Calculated properties

At the vdW-DF3-opt2 level, CsDyZnTe₃ [#63] shows an enthalpy of formation of -1.10 eV/atom.